Simulation summary

Formula; Space group; Theory; Result
InGaSe2; No. 156; MACE-MPA-0+D3(BJ) (machine-learned potential); "cell volume V 218.7 Å³; number of atoms in the cell 8"
InGa5P6; P3m1; GFN1-xTB (tight binding); "cell volume V 274.8 Å³; number of formula units Z 1"